## Pu₃SnC (Pm3̄m)
r²SCAN results
site moments (Pu): 4.51 μB
site moments (Sn): -0.27 μB
site moments (C): -0.45 μB

## Mg₇NiO₈ (P4/mmm)
r²SCAN+U results
bulk modulus: 171 GPa

## oxide argyrodite Li₆PO₅Br, on the lattice of Li6PO5Cl
r²SCAN results
remark: without LO-TO splitting
highest zone-center phonon frequency: 1041 cm⁻¹

## HfCr₃Al₂C₂ (P3m1)
HSE06 results
bulk modulus: 190 GPa

## C₁₀H₂₂Cl₄N₂Pt (P2₁/c)
r²SCAN+rVV10 results
mean Bader charge (N): -1.10 e
mean Bader charge (H): 0.12 e
mean Bader charge (Pt): 0.56 e
mean Bader charge (C): 0.12 e
mean Bader charge (Cl): -0.54 e

## double perovskite Sr₂ZnMoO₆ (I4/m), Mn(Zn)
r²SCAN with HSE06 band edges results
unpaired electrons (charge +5): 0.00
unpaired electrons (charge +4): 1
unpaired electrons (charge +3): 2
unpaired electrons (charge +2): 3
unpaired electrons (charge +1): 4
unpaired electrons (charge 0): 5

## LaScO₂ (R3̄m), at 12 GPa
HISS results
lowest optical phonon at the zone centre (negative if imaginary): 146.0 cm⁻¹

## Tl-2234 (Tl₂Ba₂Ca₃Cu₄O₁₂) (I4/mmm)
r²SCAN+U results
field gradient Vzz (Tl): -73.2 ×10²¹ V/m²
field gradient's asymmetry (Tl): 0.00
field gradient Vzz (Ba): -0.97 ×10²¹ V/m²
field gradient's asymmetry (Ba): 0.00
quadrupole coupling size (Ba): 5.54 MHz
highest NQR line (Ba): 2.77 MHz

## Ca₂U₂O₇ (P1̄)
r²SCAN+U results
nearest neighbours (U–O): 1.96 Å
nearest neighbours (Ca–O): 2.34 Å

## thiospinel CuTi₂S₄ (Fd3̄m)
r²SCAN results
formation energy: -1.36 eV per atom

## Pt₈Zn₂Ge (C2/m)
r²SCAN results
interband ε2 (0.5 eV): 96
interband ε2 (0.75 eV): 60
interband ε2 (1 eV): 50
interband ε2 (1.25 eV): 37
interband ε2 (1.5 eV): 32
interband ε2 (2 eV): 24

## YMgRh (P-62m)
r²SCAN results
field gradient Vzz (Y): 1.88 ×10²¹ V/m²
field gradient's asymmetry (Y): 0.81
field gradient Vzz (Mg): -0.68 ×10²¹ V/m²
field gradient's asymmetry (Mg): 0.78
quadrupole coupling size (Mg): 3.28 MHz
highest NQR line (Mg): 0.901 MHz

## HoWO₄Cl (C2/m)
r²SCAN results
electrons per atom (filled shells, Cl 3p): 5.5
band centre from the valence band top (filled shells, Cl 3p): -1.06 eV

## Li₃SmAs₂ (P3̄m1)
r²SCAN results
remark: 4f levels left out
energy above hull: 0.0 meV/atom
density: 4.92 g/cm³

## Pt5Zn4In (P4/mmm)
r²SCAN results
states at Fermi level with spin-orbit coupling: 0.22 per eV per atom

## ScTiAu6 (Pmm2)
r²SCAN results
quadrupole coupling size (Ti): 9.29 MHz
highest NQR line (Ti): 1.99 MHz

## Ba₂Au₇In (P4̄m2)
r²SCAN results
volume: 24.8 Å³ per atom

## CdCON₂H₄Cl₂ (P1̄), Eu(Cd)
r²SCAN+rVV10 with HSE06 band edges results
transition level above valence band (+1/0): 2.07 eV
transition level below conduction band (+1/0): 3.18 eV
transition level above valence band (0/-2): 4.70 eV
transition level below conduction band (0/-2): 0.56 eV

## Cu2Ti3V(PO4)6 (P1)
r²SCAN+U results
spin polarisation of current: 100 %

## Cr2CoIr8 (C2/m)
r²SCAN results
electrons per atom (filled shells, Cr 3d): 5.0
band centre from the Fermi level (filled shells, Cr 3d): -2.39 eV
electrons per atom (filled shells, Co 3d): 7.6
band centre from the Fermi level (filled shells, Co 3d): -2.95 eV
electrons per atom (filled shells, Ir 5d): 7.9
band centre from the Fermi level (filled shells, Ir 5d): -3.76 eV

## Zr3VFe8 (R3m)
r²SCAN results
magnetisation: 0.89 T
spin polarisation at Fermi level: -25 %

## PdAgZnAl (F-43m)
PBEsol results
volume: 14.6 Å³ per atom

## a-Ge₁₅As₂₁Te₆₄ (at.%)
r²SCAN+rVV10 results
remark: a learned potential made the glass
mean Born charge (As): 0.82 e
mean Born charge (Ge): 2.17 e
mean Born charge (Te): -0.75 e

## LaAuGa₂Al (Imm2)
r²SCAN results
electrons per atom (filled shells, Ga 4s): 1.1
band centre from the Fermi level (filled shells, Ga 4s): -6.70 eV
electrons per atom (filled shells, Ga 4p): 2.2
band centre from the Fermi level (filled shells, Ga 4p): -3.22 eV
electrons per atom (filled shells, Al 3p): 2.1
band centre from the Fermi level (filled shells, Al 3p): -3.48 eV

## RbInAl₂Cl₈ (R3̄)
r²SCAN+rVV10 results
volume: 28.8 Å³ per atom

## K₂Al₂Sb₂O₇ (P3̄m1), at 300 K
r²SCAN results
median speed (heat carriers): 3.1 km/s

## Bi₂Ge₄Se₇ (Cm)
HSE06 results
calculated band gap: 0.78 eV

## ordered CaZr₀.₂₅Ti₀.₇₅SiO₅ (P1̄)
r²SCAN results
mean Bader basin volume (Ca): 12.0 Å³
mean Bader basin volume (Zr): 9.7 Å³
mean Bader basin volume (Ti): 6.8 Å³
mean Bader basin volume (Si): 2.8 Å³
mean Bader basin volume (O): 14.4 Å³

## Ti2Pt (I4/mmm)
HSE06 results
lowest optical phonon at the zone centre (negative if imaginary): 146.1 cm⁻¹

## ordered LiCd₀.₅Zn₀.₅P (R3m)
r²SCAN results
electrons per atom (filled shells, Cd 4d): 10
band centre from the valence band top (filled shells, Cd 4d): -8.82 eV
electrons per atom (filled shells, Zn 3d): 10
band centre from the valence band top (filled shells, Zn 3d): -7.14 eV
electrons per atom (filled shells, P 3p): 4.8
band centre from the valence band top (filled shells, P 3p): -2.65 eV

## BaSr₂Cd (I4/mmm)
PBEsol results
formation energy: -0.16 eV per atom

## Ra₄Mn₃AmO₁₂ (R3̄m)
r²SCAN+U shifted to the HSE06 gap results
onset of direct absorption at 1 per μm: 2.94 eV
calculated onset above band gap: 0.14 eV
onset of direct absorption at 10 per μm: 3.58 eV
direct absorption at 589 nm: 0.00 per μm
efficiency of an ideal solar cell 0.5 μm thick by direct absorption: 3.1 %